Computed values

Crystal & Symmetry & System & Functional & Result & measured \\
\hline
antimony telluroiodide & C2/m & substitutional S impurity at the Te site (STe), 1 out of 12 & HISS & computed widest gap near the Fermi level 1.442 eV; computed gap between filled and empty levels 1.442 eV & undoped SbTeI (phase not stated): optical gap = 1.28 eV (in the basal plane, E perpendicular to c) \\
ZrCuSiAs-type LaZnAsO & - & temperature: 300 & Boltzmann equation in the hybrid HSE06 & mean lattice thermal conductivity at 300 K by the Boltzmann equation in HSE06 6.06 W/(m K); lattice thermal conductivity in HSE06 at 300 K in the worst direction 2.95 W/(m K); ratio of the lattice thermal conductivity in HSE06 at 300 K in the best direction to that in the worst 2.6; mean width of the phonons, as a share of their frequency, in HSE06 at 300 K 1.9 %; share of the lattice thermal conductivity that is tunnelling between modes at 300 K by the Boltzmann equation in HSE06 2.00 % & - \\